(0 0 1) tetragonal NiZrSi surface (space group #139), slab thickness = 12.9 Å by rMS-RPBEl -> surface energy 1.77 J/m2
trigonal PbNaRbF₆ (space group #149) by r2SCAN+SOC -> valence spin splitting 7 meV, conduction spin splitting 0.00 meV
monoclinic La₆C₃F₂ (space group #12) by r2SCAN meta-GGA -> electrons per atom (filled shells, La 5d) 1.9, band centre from the Fermi level (filled shells, La 5d) -2.05 eV, electrons per atom (filled shells, La 4f) 0.2, band centre from the Fermi level (filled shells, La 4f) -2.02 eV, electrons per atom (filled shells, C 2p) 3.0, band centre from the Fermi level (filled shells, C 2p) -1.70 eV
rhombohedral Co₃La₄ (space group #166) by r2SCAN meta-GGA -> formation energy 0.08 eV/atom
InGaAl2NP3 (space group Cm) by r2SCAN meta-GGA -> density 3.731 g/cm³, mean distance to the nearest neighbour 2.247 Å, lattice constant a 25.68 Å, lattice constant b 3.775 Å, lattice constant c 6.561 Å, β of the conventional cell 104.7 °
HoHg(110) on monoclinic MoO₂(101̄) by r2SCAN+rVV10 -> work of separation 2.61 J/m², shortest distance across 2.11 Å, contact potential -1.00 eV
triclinic C₉H₁₁N₃S₂ (space group #2) by r2SCAN+rVV10 -> nearest neighbours (H–N) 1.03 Å, nearest neighbours (C–H) 1.08 Å, nearest neighbours (C–N) 1.29 Å, nearest neighbours (C–S) 1.66 Å
Rh5CuGa4 (space group P4/mmm) by r2SCAN meta-GGA -> volume 13.3 Å³/atom